DFT results

| crystal | symmetry | method | remark | energy of mixing from SrO and SrS in the Fm-3m structure [meV/atom] |
|---|---|---|---|---|
| Sr4S3O | Pm-3m | GGA-PBEsol | doubtful: the cell and its end members may not have kept one structure | 153.7 |
| cubic Sr4SO3 | Pm-3m | GGA-PBEsol | doubtful: the cell and its end members may not have kept one structure | 213.3 |